Computed values

We ran r2SCAN on the Ca-Ag-Al compound Ca₃Ag₂Al₇ [#166] and found that its unit-cell volume (hexagonal axes, 36 atoms) is 726.1 Å³.

When Y₄GeTe₃ [#65] is calculated with r2SCAN, the unit-cell volume is 457.4 Å³ and the number of atoms in the cell is 16.

When NaEuAg₂Cu₂Ge₄ [#21] is calculated with PBEsol, the unit-cell volume (20 atoms) is 371.0 Å³.

We ran SevenNet-0 (machine-learned potential) on BaAg₂As₂ (barium silver arsenide) [#139] and found that its unit-cell volume is 240.0 Å³ and its number of formula units Z is 2.

We ran r2SCAN on the Lu-Cd-Al compound LuCdAl [#74] and found that its unit-cell volume is 250.9 Å³, its number of formula units Z is 4 and its volume per atom is 20.91 Å³.

We ran r2SCAN on ScRu2 [P63/mmc] and found that its unit-cell volume (12 atoms) is 194.4 Å³ and its volume per atom is 16.20 Å³.

When cubic K2TeCl6 [Fm-3m] is calculated with PBEsol (remark: doubtful), the unit-cell volume is 1024 Å³ and the number of atoms in the cell is 36.

When Lu₇As₃Se₆ [#162] is calculated with r2SCAN, the unit-cell volume (16 atoms) is 407.4 Å³ and the volume per atom is 25.46 Å³.

When the La-Ag-Ga compound La₈Ag₂Ga [#12] is calculated with r2SCAN, the unit-cell volume (22 atoms) is 697.8 Å³ and the volume per atom is 31.72 Å³.

When Ti₂SiTe₆ [#12] is calculated with rev-vdW-DF2, the unit-cell volume is 506.0 Å³, the number of formula units Z is 2 and the volume per atom is 28.11 Å³.

When Al₂Ge₅O₁₃ [#15] is calculated with r2SCAN+rVV10, the unit-cell volume (Z = 4) is 722.4 Å³ and the volume per atom is 9.030 Å³.

When ordered Hf₀.₅Zr₀.₅O₂ [#88] is calculated with PBEsol, the unit-cell volume is 262.7 Å³ and the number of atoms in the cell is 24.

When Hg₄S₂SeTe [#38] is calculated with Stillinger-Weber (force field), the unit-cell volume is 444.9 Å³ and the number of atoms in the cell is 16.

When La2MnSnO6 [C2/m] is calculated with PBEsol, the unit-cell volume is 265.6 Å³ and the number of atoms in the cell is 20.

When Mg2HgAl [P4/mmm] is calculated with r2SCAN, the unit-cell volume (Z = 1) is 79.44 Å³.

We ran PBEsol on Sr₂HfZrO₆ (strontium hafnium zirconium oxide) [#124] and found that its unit-cell volume (20 atoms) is 271.8 Å³ and its volume per atom is 13.59 Å³.